First-principles data

BeZn3O4 (space group I-42m, tetragonal) by r2SCAN+rVV10 -> formation energy -1.97 eV per atom
Sn3Au5Ca4 (space group Cm, monoclinic) by r2SCAN -> mean Bader charge (Ca) 1.44 e, mean Bader charge (Au) -1.04 e, mean Bader charge (Sn) -0.18 e
CuPdMn2Sb2 (space group R3m, rhombohedral) by r2SCAN -> quadrupole coupling size (Cu) 3.57 MHz, highest NQR line (Cu) 1.79 MHz
alpha-HgS, Li_Hg by r2SCAN+rVV10 with HSE06 band edges (remark: further charges may be stable) -> transition level above valence band (+1/0) 0.40 eV, transition level below conduction band (+1/0) 1.81 eV, transition level above valence band (0/-1) 0.41 eV, transition level below conduction band (0/-1) 1.80 eV
CuLa2SiAs (space group P63/mmc, hexagonal) by r2SCAN -> formation energy -1.13 eV per atom
TaYO4 (space group Cmc21, orthorhombic) by HSE06 -> computed band gap 5.08 eV [expt.: TaYO4 (phase not stated): optical gap = 5.0 eV (luminescence excitation spectrum)]
GaCa2Se4 (space group P21/c, monoclinic) by rev-vdW-DF2 -> mean electron effective mass 0.47 electron masses
Li4PtRhO6 (space group C2) by r2SCAN -> formation energy -1.53 eV per atom
Ru6Mn5Si (space group Immm, orthorhombic) by r2SCAN -> states at the Fermi level per eV per atom of its element (Mn 3d) 0.42, states at the Fermi level per eV per atom of its element (Ru 4d) 0.65, states at the Fermi level per eV per atom of its element (Si 3p) 0.18
GaInCa (space group P-6m2, hexagonal) by r2SCAN -> mean interband ε2 from 800 to 2500 nm 12
delta-Sb2Te, selenium dissolved at low concentration by r2SCAN+rVV10 (remark: it replaces Te; with a chemical potential of -0.22 eV for the replaced atom) -> heat of solution from its element -0.41 eV
Al2PtPd3La2 (space group P3m1, trigonal) by r2SCAN -> width of hyperbolic range 0.00 eV, mean interband ε2 from 800 to 2500 nm 33